* interfacial aluminum impurity on silicon lattice sites, ZrSi2(010) on Si(001), 1.69×10¹⁴/cm²: DFT (r2SCAN) (remark: the contact is strongly strained; an idealized interface; this method failed its lab check) E_seg (from bulk Si) -1.24 eV, energy of segregation to the interface from within ZrSi2 0.01 eV, partitioning energy (bulk ZrSi2 minus bulk Si) -1.25 eV
* O in place of As at the interface of ErAs(001) on GaAs(001), ending in As, 1.56×10¹⁴ per cm²: DFT (r2SCAN) (remark: the reference site may not be converged; a lone dopant may differ; an idealized interface; this method failed its lab check on Si and Ge) energy of segregation to the interface from within GaAs -3.03 eV, energy of segregation to the interface from within ErAs -1.19 eV, dopant energy in bulk ErAs relative to bulk GaAs -1.85 eV
* In_Si at the NiSi2(110)/Si(110) interface, 1.59×10¹⁴/cm²: hybrid DFT (HSE06) (remark: an idealized interface; the same calculation in r2SCAN failed its lab check) E_seg (from bulk Si) -1.29 eV, energy of segregation to the interface from within NiSi2 -0.24 eV, partitioning energy (bulk NiSi2 minus bulk Si) -1.06 eV, ΔΦ_Bn (doped − undoped) 0.05 eV
* PtSi(110)/Si0.5Ge0.5(111) interface with P substituted for Ge or Si, 1.25×10¹⁴/cm²: hybrid DFT (HSE06) (remark: the reference site may not be converged; a lone dopant may differ; an idealized interface; the same calculation in r2SCAN failed its lab check) energy of segregation to the interface from within Si0.5Ge0.5 -1.24 eV, energy of segregation to the interface from within PtSi -1.99 eV, dopant energy in bulk PtSi relative to bulk Si0.5Ge0.5 0.75 eV
* C_Si at the NiSi(001)/Si(001) interface, 1.12×10¹⁴/cm²: DFT (r2SCAN) (remark: another sort of site lies lower; the contact is strongly strained; an idealized interface; this method failed its lab check) E_seg (from bulk Si) -0.95 eV, energy of segregation to the interface from within NiSi -3.10 eV, partitioning energy (bulk NiSi minus bulk Si) 2.15 eV
* interfacial Mg occupying the Ga site in the TiN(111)/GaN(10-10) junction, 0.76×10¹⁴/cm²: DFT (r2SCAN) (remark: the reference site may not be converged; an idealized interface; this method failed its lab check on Si and Ge) energy of segregation to the interface from within GaN -1.19 eV
* substitutional S on the P site at the In0.5Al0.5P/In0.5Ga0.5P(001) interface, 1.55×10¹⁴/cm²: DFT (r2SCAN) energy of segregation to the interface from within In0.5Ga0.5P 0.01 eV, energy of segregation to the interface from within In0.5Al0.5P 0.00 eV, dopant energy in bulk In0.5Al0.5P relative to bulk In0.5Ga0.5P 0.01 eV
* substitutional Sb on the As site at the Al0.25Ga0.75As/GaAs(001) interface, 1.56×10¹⁴/cm²: DFT (r2SCAN) energy of segregation to the interface from within GaAs 0.00 eV, energy of segregation to the interface from within Al0.25Ga0.75As -0.08 eV, dopant energy in bulk Al0.25Ga0.75As relative to bulk GaAs 0.08 eV, change in the band offsets of Al0.25Ga0.75As relative to GaAs 0.00 eV
* interfacial phosphorus impurity on silicon lattice sites, Er3Si5(0001) on Si(111), 0.65×10¹⁴/cm²: DFT (r2SCAN) (remark: an idealized interface; this method failed its lab check) E_seg (from bulk Si) -0.78 eV, energy of segregation to the interface from within Er3Si5 -0.15 eV, ΔΦ_Bn (doped − undoped) 0.01 eV
* Mg in place of Ga or In at the interface of In0.25Ga0.75N on GaN(0001), 2.85×10¹⁴ per cm²: DFT (r2SCAN) energy of segregation to the interface from within GaN -0.10 eV, energy of segregation to the interface from within In0.25Ga0.75N 0.02 eV, dopant energy in bulk In0.25Ga0.75N relative to bulk GaN -0.12 eV